First-principles data

According to r²SCAN, rhombohedral Ba6RhPd2Au intermetallic (space group #146) has a formation energy of -0.44 eV per atom.
According to r2SCAN+U, orthorhombic Cs2HgPuBr6 (cesium mercury plutonium bromide) (space group #59) has a formation energy of -1.63 eV per atom.